compound, symmetry, case, method, remark, result
Mo₂S₈VW, "P-6m2, hexagonal", -, HISS, -, net magnetization 0.08 μB per atom
In_Ga at the Au(001)/GaAs(001) interface, -, 1.56×10¹⁴ per cm², HSE, an idealized interface; the same calculation in r2SCAN failed its lab check on Si and Ge, n-type SBH 0.86 eV; p-type Schottky barrier height 0.49 eV